DFT results

PBEsol predicts that Cd$_2$K$_2$F$_2$BrCl$_3$ (Pm) has a volume of the unit cell of 265.2 Å³ and a number of formula units Z of 1.
rigid-ion Morse (force field) predicts that magnesium metastannate (C2/m) has a volume of the unit cell (Z = 4) of 239.3 Å³.
r2SCAN predicts that Zn$_4$Nd$_2$Sb$_2$As$_3$ (R$\bar{3}$m) has a volume of the unit cell (hexagonal axes) of 813.1 Å³, a number of atoms in the cell of 33 and a volume per atom of 24.64 Å³.
PET-OMAD-S (machine-learned potential) predicts that ordered CdSn$_{0.75}$Ge$_{0.25}$As$_2$ (I$\bar{4}$m2) has a volume of the unit cell of 873.1 Å³ and a number of atoms in the cell of 32.
HSE06 predicts that Rb$_2$Zn$_3$Te$_4$ (rubidium zinc telluride) (Ibam) has a volume of the unit cell (Z = 4) of 1223 Å³ and a volume per atom of 33.96 Å³.
r2SCAN gives CaHfSb$_2$ (calcium hafnium antimonide) (R$\bar{3}$m) a volume of the unit cell (hexagonal axes, 12 atoms) of 336.0 Å³.
HSE12s gives Ti$_2$CPb (C2/m) a volume of the unit cell (8 atoms) of 123.5 Å³.
r2SCAN gives Sr$_2$GeO$_3$ (Pnma) a volume of the unit cell of 401.8 Å³ and a number of atoms in the cell of 24.
PET-OMAD-S (machine-learned potential) predicts that YSc$_2$AlN$_4$ (yttrium scandium aluminum nitride) (I4/mmm) has a volume of the unit cell (16 atoms) of 182.4 Å³.
PBEsol gives MgBeGe2AsP3 (P1) a volume of the unit cell of 160.9 Å³ and a number of formula units Z of 1.
PBEsol predicts that WMoC (tungsten molybdenum carbide) (P$\bar{3}$m1) has a volume of the unit cell of 73.90 Å³, a number of atoms in the cell of 6 and a volume per atom of 12.32 Å³.
PET-OMAD-S (machine-learned potential) gives MgZnSi (magnesium zinc silicide) (F$\bar{4}$3m) a volume of the unit cell (12 atoms) of 210.3 Å³.
rev-vdW-DF2 predicts that VCl3 (R-3) has a volume of the unit cell (hexagonal axes, Z = 6) of 528.5 Å³.
PBEsol predicts that SrLa$_2$Se$_4$ (strontium lanthanum selenide) (Fd$\bar{3}$m) has a volume of the unit cell of 1954 Å³ and a number of formula units Z of 8.
r2SCAN gives AlYCO (R$\bar{3}$m) a volume of the unit cell (hexagonal axes, 24 atoms) of 320.6 Å³ and a volume per atom of 13.36 Å³.
r2SCAN+U predicts that BaV$_3$O$_8$ (barium vanadium oxide) (P2$_1$/m) has a volume of the unit cell (24 atoms) of 323.5 Å³.